Q: What does r²SCAN+rVV10 give for C24H24N2O12 in P-1?
A: The me* at 2° from [1−10] is 32 m₀.

Q: What does r²SCAN+rVV10 give for Ti3VTe8 (titanium vanadium telluride) in R-3m, #166?
A: The average volume per atom is 28 Å^3/atom.

Q: What does r²SCAN+rVV10 give for o-silicon diphosphide in Pbam, #55?
A: The bulk elastic modulus is 26 GPa.
Measurements on SiP2 (phase not stated) find a bulk modulus of 128.4 GPa (298 K).

Q: What does PBEsol give for TiTaRe2Mo4 in R-3m?
A: The room-temperature resistivity is 6 μΩ cm.

Q: What does r²SCAN+rVV10 give for CsSrBrCl2 in P4/mmm?
A: The energy above the convex hull is 52 meV atom⁻¹, the E_coh is 3.90 eV/atom and the D_calc is 3.29 g/cm^3.

Q: What does r²SCAN+rVV10 give for PtPdTe2O6 in P-1, #2?
A: The avg. distance from Pt to its 4 NNs is 2.012 angstrom.

Q: What does r2SCAN give for La3Ge2Si4 in C2/m?
A: The minimum Si–Si interatomic distance is 2.37 angstrom, the nearest-neighbour Ge–Si distance is 2.45 angstrom and the nearest-neighbour La–Si distance is 3.15 angstrom.

Task: estimate the r²SCAN + SOC result for BiCuS2 (bismuth copper sulfide) in Pnma, #62 (remark: The undoped crystal's own electrons and holes change the coefficient by 10 μV/K or more up to 10¹⁹ per cm³ at 600 K and up to 10²⁰ at 900 K, and the second set's often at heavier doping and lower temperature too. Those values, of which some even have their sign reversed, hang on the gap, and on giving electrons and holes the same relaxation time. r2SCAN usually makes a gap too narrow).
Answer: Seebeck coefficient at zero doping and T = 300 K -579 μV/K, Seebeck coefficient at zero doping and T = 600 K -288 μV/K and Seebeck coefficient at zero doping and T = 900 K -179 μV/K

Q: What does HSE06 give for ZnPbTe2 (zinc lead telluride) in P-4m2, #115 (remark: doubtful: the cell and its end members may not have kept one structure)?
A: The alloy formation enthalpy from the F-43m parent compounds ZnTe and PbTe is 73.27 meV atom⁻¹.

Q: What does MACE-MPA-0 (machine-learned potential) give for ZrPd5In in P4/mmm?
A: The modulus of rigidity (Hill average) is 45.75 GPa, the isotropic Young's modulus in the Voigt–Reuss–Hill (VRH) scheme is 121.4 GPa, the elastic stiffness c11 is 168.1 GPa, the elastic stiffness c12 is 108.5 GPa, the elastic stiffness c13 is 93.81 GPa and the elastic stiffness c33 is 137.0 GPa.

Q: What does BLYP give for V5Ge in Cmmm?
A: The average DOS within approximately ±0.4 eV of the Fermi level is 1.016 states/eV per atom.

Q: What does r²SCAN+rVV10 give for TaTe4 in P4/ncc (at 600 K)?
A: The median group velocity vg of the heat carriers in the direction of maximum thermal conductivity is 2.1 km s⁻¹ and the median relaxation time τ of the heat carriers in the direction of maximum thermal conductivity is 20 ps.

Task: estimate the HISS result for CaCd2ZnS4 in R3m.
Answer: lowest zone-centre optic mode frequency (negative when imaginary) 27.63 cm⁻¹

Q: What does optB86b-vdW give for Y2InTe4 (yttrium indium telluride) in R-3m, #166?
A: The average volume per atom is 33 Å^3/atom.

Task: estimate the r²SCAN+rVV10 result for Ru2P2Se in Pnma, #62.
Answer: computed band gap 0.0 eV

Q: What does r2SCAN give for La2NiPd4As3 (lanthanum nickel palladium arsenide) in P-4m2, #115?
A: The magnitude of the Ni quadrupole coupling constant is 9.07 MHz and the maximum nickel nuclear quadrupole resonance (NQR) frequency is 4.53 MHz.